compound & space group & case & theory & result \\
\hline
ZnHg$_{2}$MgTe$_{4}$ & P3m1, #156 & [11$\bar{2}$0], [0001] shear strain component = +3.38% & DFT-r2SCAN & wavenumber of the lowest-lying optical phonon at the Brillouin zone centre (negative if imaginary) 17.75 1/cm \\
Pb2BiInS5 & Cmc21 & - & DFT-PBEsol & wavenumber of the lowest-lying optical phonon at the Brillouin zone centre (negative if imaginary) 26.46 1/cm; mean clamped-ion dielectric constant 13.26; long-wavelength refractive index n$_{∞}$ averaged over polarisation directions 3.642 \\
IrCuAl2 & P4/mmm & - & DFT (LDA) & wavenumber of the lowest-lying optical phonon at the Brillouin zone centre (negative if imaginary) 121.8 1/cm \\
TiAs2S6 & R3 & +1.5% biaxial strain in the (0001) plane & BEEF-vdW & wavenumber of the lowest-lying optical phonon at the Brillouin zone centre (negative if imaginary) 88.72 1/cm \\